[DFT (r2SCAN)] La3Zn4Si4 [Immm]: second-order elastic constant C44 = 70.8 GPa, second-order elastic constant C55 = 75.2 GPa, second-order elastic constant C66 = 63.3 GPa
[r2SCAN+U] K4Fe2O5 [P21/c], 300 K: cubic anharmonicity of the forces at classical thermal amplitudes as a percentage of the harmonic term = 22, percentage contribution of four-phonon processes to the scattering of heat-carrying phonons = 14, percentage contribution of tunneling to thermal conductivity = 23
[r2SCAN+rVV10] Re(0001)/ML ZrS3 (remark: the sheet didn't stay whole): rigid work of separation = 3.509 J m⁻², monolayer–substrate separation = 2.025 angstrom, work function Φ of the contact = 5.062 eV, ΔE_vac on adding the sheet = -0.286 eV
[DFT (r2SCAN)] La2SeF4 [R-3m]: mean atoms-in-molecules (AIM) basin volume for La = 18.2 Å^3, mean atoms-in-molecules (AIM) basin volume for Se = 32.8 Å^3, mean atoms-in-molecules (AIM) basin volume for F = 12.2 Å^3
[r2SCAN+rVV10] CsAgI2 [I4/mcm]: electron effective mass for density of states calculations = 0.34 m0, effective DOS Nc (T = 300 K) = 5e+18 cm^-3, energy separation between the two lowest conduction bands = 0.99 eV, hole eff. mass = 2.0 m0, valence-band density-of-states effective mass = 3.0 m0, Nv at room temperature = 1.3e+20 cm^-3
[DFT (r2SCAN)] Co8Ni [I4/mmm], dilute Cu solute: dilute heat of solution of Cu = 0.32 eV, Cu dissolution enthalpy under solute-saturated conditions = 0.32 eV, volume change per Cu solute atom = 0.9 Å^3, excess of the dissolution enthalpy at saturation over its element-referenced value = 0.00 eV
[WC] SrCdCu4O6 [Pmm2], biaxially strained by +3.6% in the (001) plane, cell otherwise fixed: density of electronic states g(E) within roughly 0.4 eV on either side of the Fermi level = 0.331 states/eV per atom
[DFT (r2SCAN)] KGdPdO3 [C2/m], 155Gd Mössbauer spectrum: gadolinium isomer shift δIS (rel. to source in SmPd3 matrix) = 0.55 mm/s, signed quadrupole coupling constant (QCC) of Gd = -4.79 mm/s, principal EFG component Vzz at the Gd site = -10.9 ×10²¹ V/m², gadolinium electric field gradient (EFG) asymmetry parameter = 0.64